Calculated properties

When monoclinic AlNbO4 in C2/m is calculated with MACE-MPA-0 (machine-learned potential), the volume of the conventional unit cell is 295.4 Å³ and the number of atoms in the cell is 24.